First-principles data

When NiAgCu2 in P4mm is calculated with optB86b-vdW, the unit cell volume (Z = 1) is 51.02 Å³. When shandite Rh3Sn2S2 in R-3m is calculated with r²SCAN+rVV10, the volume of the conventional unit cell (hexagonal axes) is 368.3 Å³ and the number of atoms in the cell is 21. When Ca2RuO3Cl in Pc is calculated with r²SCAN+rVV10, the unit cell volume is 199.1 Å³ and the number of formula units Z is 2. When Fe5Ni in C2/m is calculated with DFT (PBEsol) (remark: not the ground state), the unit cell volume (12 atoms) is 120.1 Å³ and the volume per atom is 10.01 Å³. When RbCuGeF6 in P312 is calculated with DFT (PBEsol), the volume of the conventional unit cell is 151.6 Å³ and the number of atoms in the cell is 9. We ran PET-OMat-S (machine-learned potential) on ZrTaCu2 in P4mm and found that its cell volume is 194.4 Å³ and its number of formula units Z is 3. We ran r²SCAN+U on Mn(BF4)F in C2/c and found that its unit cell volume is 391.7 Å³ and its number of atoms in the cell is 28. When Cs2InGaSe4 in I-42m is calculated with MACE-MPA-0 (machine-learned potential), the unit cell volume (16 atoms) is 552.0 Å³. When magnesium monosulfide (MgS) in P6_3mc is calculated with DFT (PBEsol), the unit cell volume is 180.2 Å³ and the number of atoms in the cell is 8. When Ba3OTe in Pnma is calculated with r²SCAN+rVV10, the volume of the conventional unit cell is 667.4 Å³, the number of atoms in the cell is 20 and the volume per atom is 33.37 Å³. We ran r2SCAN meta-GGA on VAs6O12 in R-3 and found that its cell volume V (hexagonal axes) is 816.2 Å³, its number of formula units Z is 3 and its volume per atom is 14.32 Å³. We ran SevenNet-l3i5 (machine-learned potential) on Ga3Al2InN6 in P31m and found that its cell volume is 143.2 Å³ and its number of formula units Z is 1.